{"compound": "CdK6O4", "space_group": "P6_3mc, No. 186", "method": "DFT (r2SCAN)", "C_V at 50 K [J/(mol K)]": 78, "C_V at 100 K [J/(mol K)]": 166, "C_V at 200 K [J/(mol K)]": 233, "C_V at 298 K [J/(mol K)]": 254, "C_V at 600 K [J/(mol K)]": 268, "C_V at 1000 K [J/(mol K)]": 273}
{"compound": "delta-tungstic oxide (WO3)", "method": "DFT (r2SCAN)", "C_V at 50 K [J/(mol K)]": 11.2, "C_V at 100 K [J/(mol K)]": 30.4, "C_V at 200 K [J/(mol K)]": 58.0, "C_V at 298 K [J/(mol K)]": 72.4, "C_V at 600 K [J/(mol K)]": 90.0, "C_V at 1000 K [J/(mol K)]": 96.0, "observed": "WO3 (P21/c): heat capacity = 73.76 J/(mol K) (298 K)"}
{"compound": "Au4V", "space_group": "I4/m, No. 87", "method": "DFT (r2SCAN)", "C_V at 50 K [J/(mol K)]": 63.5, "C_V at 100 K [J/(mol K)]": 100.5, "C_V at 200 K [J/(mol K)]": 117.5, "C_V at 298 K [J/(mol K)]": 121.5, "C_V at 600 K [J/(mol K)]": 124.0, "C_V at 1000 K [J/(mol K)]": 124.5}
{"compound": "vanadium(III) oxide chloride (VOCl)", "space_group": "Pmmn, No. 59", "method": "r2SCAN+U+rVV10", "C_V at 50 K [J/(mol K)]": 10.2, "C_V at 100 K [J/(mol K)]": 26.4, "C_V at 200 K [J/(mol K)]": 49.8, "C_V at 298 K [J/(mol K)]": 60.6, "C_V at 600 K [J/(mol K)]": 70.8, "C_V at 1000 K [J/(mol K)]": 73.2}
{"compound": "C8H10MnN12", "space_group": "P-1, No. 2", "method": "r2SCAN+rVV10", "C_V at 50 K [J/(mol K)]": 74, "C_V at 100 K [J/(mol K)]": 155, "C_V at 200 K [J/(mol K)]": 251, "C_V at 298 K [J/(mol K)]": 332, "C_V at 600 K [J/(mol K)]": 508, "C_V at 1000 K [J/(mol K)]": 620}
{"compound": "NiGd6Te2", "space_group": "P-62m, No. 189", "method": "r2SCAN+rVV10", "C_V at 50 K [J/(mol K)]": 126.0, "C_V at 100 K [J/(mol K)]": 190.8, "C_V at 200 K [J/(mol K)]": 215.1, "C_V at 298 K [J/(mol K)]": 220.5, "C_V at 600 K [J/(mol K)]": 223.2, "C_V at 1000 K [J/(mol K)]": 224.1}
{"compound": "CaTaWO6", "space_group": "P42nm", "method": "r2SCAN+U", "C_V at 50 K [J/(mol K)]": 25.2, "C_V at 100 K [J/(mol K)]": 69.3, "C_V at 200 K [J/(mol K)]": 135.0, "C_V at 298 K [J/(mol K)]": 170.1, "C_V at 600 K [J/(mol K)]": 207.0, "C_V at 1000 K [J/(mol K)]": 217.8}
{"compound": "CdCu2GeSe2S2", "space_group": "Fmm2, No. 42", "method": "DFT (r2SCAN)", "C_V at 50 K [J/(mol K)]": 67.2, "C_V at 100 K [J/(mol K)]": 124.8, "C_V at 200 K [J/(mol K)]": 172.0, "C_V at 298 K [J/(mol K)]": 186.4, "C_V at 600 K [J/(mol K)]": 196.0, "C_V at 1000 K [J/(mol K)]": 198.4}
{"compound": "VZn2BiO6", "space_group": "P-1, No. 2", "method": "DFT (r2SCAN)", "C_V at 50 K [J/(mol K)]": 44, "C_V at 100 K [J/(mol K)]": 97, "C_V at 200 K [J/(mol K)]": 161, "C_V at 298 K [J/(mol K)]": 195, "C_V at 600 K [J/(mol K)]": 231, "C_V at 1000 K [J/(mol K)]": 242}
{"compound": "Ti2MnO5", "space_group": "C2/c, No. 15", "method": "r2SCAN+U", "C_V at 50 K [J/(mol K)]": 15.2, "C_V at 100 K [J/(mol K)]": 53.6, "C_V at 200 K [J/(mol K)]": 118.4, "C_V at 298 K [J/(mol K)]": 151.2, "C_V at 600 K [J/(mol K)]": 184.8, "C_V at 1000 K [J/(mol K)]": 193.6}
{"compound": "HgAg2GeTe2Se2", "space_group": "C2, No. 5", "method": "r2SCAN+rVV10", "C_V at 50 K [J/(mol K)]": 102.4, "C_V at 100 K [J/(mol K)]": 156.0, "C_V at 200 K [J/(mol K)]": 185.6, "C_V at 298 K [J/(mol K)]": 192.8, "C_V at 600 K [J/(mol K)]": 197.6, "C_V at 1000 K [J/(mol K)]": 199.2}
{"compound": "RhPTe", "space_group": "P213", "method": "DFT (r2SCAN)", "C_V at 50 K [J/(mol K)]": 12.3, "C_V at 100 K [J/(mol K)]": 36.6, "C_V at 200 K [J/(mol K)]": 59.7, "C_V at 298 K [J/(mol K)]": 67.2, "C_V at 600 K [J/(mol K)]": 72.9, "C_V at 1000 K [J/(mol K)]": 74.1}
{"compound": "CaFrBO3", "space_group": "P2_13, No. 198", "method": "DFT (r2SCAN)", "C_V at 50 K [J/(mol K)]": 35.4, "C_V at 100 K [J/(mol K)]": 62.4, "C_V at 200 K [J/(mol K)]": 91.2, "C_V at 298 K [J/(mol K)]": 107.4, "C_V at 600 K [J/(mol K)]": 132.0, "C_V at 1000 K [J/(mol K)]": 142.2}
{"compound": "RuAlSrO6", "space_group": "P312, No. 149", "method": "DFT (r2SCAN)", "C_V at 50 K [J/(mol K)]": 29.7, "C_V at 100 K [J/(mol K)]": 68.4, "C_V at 200 K [J/(mol K)]": 128.7, "C_V at 298 K [J/(mol K)]": 165.6, "C_V at 600 K [J/(mol K)]": 206.1, "C_V at 1000 K [J/(mol K)]": 217.8}
{"compound": "wadeite-type TiRb2Si3O9", "method": "DFT (r2SCAN)", "C_V at 50 K [J/(mol K)]": 54, "C_V at 100 K [J/(mol K)]": 116, "C_V at 200 K [J/(mol K)]": 202, "C_V at 298 K [J/(mol K)]": 255, "C_V at 600 K [J/(mol K)]": 330, "C_V at 1000 K [J/(mol K)]": 356}
{"compound": "IrP3O9", "space_group": "P-1, No. 2", "method": "DFT (r2SCAN)", "C_V at 50 K [J/(mol K)]": 29, "C_V at 100 K [J/(mol K)]": 74, "C_V at 200 K [J/(mol K)]": 148, "C_V at 298 K [J/(mol K)]": 198, "C_V at 600 K [J/(mol K)]": 273, "C_V at 1000 K [J/(mol K)]": 303}
{"compound": "Ge3Sb2O9", "space_group": "P6_3/m, No. 176", "method": "r2SCAN+rVV10", "C_V at 50 K [J/(mol K)]": 60, "C_V at 100 K [J/(mol K)]": 127, "C_V at 200 K [J/(mol K)]": 211, "C_V at 298 K [J/(mol K)]": 259, "C_V at 600 K [J/(mol K)]": 318, "C_V at 1000 K [J/(mol K)]": 336}
{"compound": "ULaO2Cl2", "space_group": "P4mm, No. 99", "method": "r2SCAN+U", "C_V at 50 K [J/(mol K)]": 37.8, "C_V at 100 K [J/(mol K)]": 81.6, "C_V at 200 K [J/(mol K)]": 120.0, "C_V at 298 K [J/(mol K)]": 133.8, "C_V at 600 K [J/(mol K)]": 145.2, "C_V at 1000 K [J/(mol K)]": 148.2}
{"compound": "OsNa3H7", "space_group": "P4_2/mnm, No. 136", "method": "DFT (r2SCAN)", "C_V at 50 K [J/(mol K)]": 40, "C_V at 100 K [J/(mol K)]": 77, "C_V at 200 K [J/(mol K)]": 116, "C_V at 298 K [J/(mol K)]": 145, "C_V at 600 K [J/(mol K)]": 202, "C_V at 1000 K [J/(mol K)]": 238}
{"compound": "Ga2SeS2", "space_group": "Cc, No. 9", "method": "DFT (r2SCAN)", "C_V at 50 K [J/(mol K)]": 33.5, "C_V at 100 K [J/(mol K)]": 68.5, "C_V at 200 K [J/(mol K)]": 101.5, "C_V at 298 K [J/(mol K)]": 113.0, "C_V at 600 K [J/(mol K)]": 121.5, "C_V at 1000 K [J/(mol K)]": 123.5}
{"compound": "Ti8GeSi7", "space_group": "P-1, No. 2", "method": "DFT (r2SCAN)", "C_V at 50 K [J/(mol K)]": 29, "C_V at 100 K [J/(mol K)]": 134, "C_V at 200 K [J/(mol K)]": 282, "C_V at 298 K [J/(mol K)]": 338, "C_V at 600 K [J/(mol K)]": 382, "C_V at 1000 K [J/(mol K)]": 394}
{"compound": "CaGe2O5", "space_group": "P-1", "method": "DFT (r2SCAN)", "C_V at 50 K [J/(mol K)]": 14.4, "C_V at 100 K [J/(mol K)]": 52.8, "C_V at 200 K [J/(mol K)]": 112.0, "C_V at 298 K [J/(mol K)]": 144.8, "C_V at 600 K [J/(mol K)]": 181.6, "C_V at 1000 K [J/(mol K)]": 192.8}
{"compound": "MgPtAsO6", "space_group": "P-31c", "method": "DFT (r2SCAN)", "C_V at 50 K [J/(mol K)]": 15.3, "C_V at 100 K [J/(mol K)]": 51.3, "C_V at 200 K [J/(mol K)]": 119.7, "C_V at 298 K [J/(mol K)]": 160.2, "C_V at 600 K [J/(mol K)]": 204.3, "C_V at 1000 K [J/(mol K)]": 216.9}
{"compound": "double perovskite IrMgGd2O6", "method": "DFT (r2SCAN)", "C_V at 50 K [J/(mol K)]": 34, "C_V at 100 K [J/(mol K)]": 83, "C_V at 200 K [J/(mol K)]": 158, "C_V at 298 K [J/(mol K)]": 197, "C_V at 600 K [J/(mol K)]": 234, "C_V at 1000 K [J/(mol K)]": 244}